With DFT-r2SCAN, we obtain for Rb4PbO4 in P-1, #2 (temperature: 300 K) a median phonon MFP for thermal transport of 12 nm, a median heat-carrier speed of 1.5 km s⁻¹ and a median τ_ph (heat carriers) of 7.5 ps.
Calculations on ScHf6N8 in Fm-3m, #225 with DFT-r2SCAN yield a position of the reflectivity dip of 490 nm and a dip reflectivity R_dip of 7 %.
Calculations on NaFe2BiO6 in R3, #146 (FM) with DFT-HSE06 yield a magnetic moment per atom of 0.80 μB/atom.
Calculations on NaZnBiSb in I4/mmm, #139 with DFT-r2SCAN yield a density ρ of 6.187 g/cm³, an average nearest-neighbor distance ⟨d_NN⟩ of 2.979 Å, a lattice parameter a of 4.339 Å, a cell parameter along the c axis of 23.90 Å and a ⟨d⟩ from the Na site to its 12 NNs of 3.572 Å.
Calculations on Ba2UMnO6 in Fm-3m, #225 with SOGGA11 yield a magnetic moment per atom of 0.50 μB/atom.
Calculations on BaPbF4 in P4/mmm, #123 with DFT-r2SCAN yield a number of electrons in occupied 2p states per F atom of 5.7 and an occupied F 2p band centre relative to the VBM of -2.22 eV.
With r²SCAN+DMFT at 600 K with no U on the anions and a fixed double counting, paramagnetic, from the conductivity under 0.5 eV, we obtain for ErCoSb in F-43m, #216 (double counting: fixed, bands: r2scan, kelvin: 600, wavelength: 5000) an effective plasma frequency ω_p from the DMFT optical spectral weight below 0.5 eV of 3.33 eV.
With DFT-r2SCAN, we obtain for Mg2Pd8Sb in C2/m, #12 an elastic stiffness constant C11 of 220 GPa, an elastic stiffness constant C12 of 105 GPa, an elastic stiffness constant C13 of 96.1 GPa, an elastic stiffness constant C22 of 181 GPa, an elastic stiffness constant C23 of 131 GPa and an elastic stiffness constant C33 of 217 GPa.